[measured] HoMn2Si2 (ThCr2Si2 type, I4/mmm, Z = 2, powder, X-ray diffraction): cell volume = 159.3 Å³